First-principles data

Compound & Symmetry & Method & Remark & Result \\
\hline
WHfO4 & Pmmm & PET-OMAD-S (machine-learned potential) & - & cell volume (Z = 2) 141.5 Å³ \\
NiAsO3 & R3c & DFT-PBEsol & not the ground state & unit cell volume (hexagonal axes, Z = 6) 310.4 Å³ \\
LaFe2C3 & Cmcm & DFT-r2SCAN & - & unit cell volume (24 atoms) 305.8 Å³; volume per atom 12.74 Å³ \\
rock-salt MnO & Fm-3m & r2SCAN0 & - & unit cell volume 86.00 Å³; number of formula units Z 4 \\